DFT results

1. SrZnSi (I41md): GGA-PBEsol ΔHf -0.39 eV atom⁻¹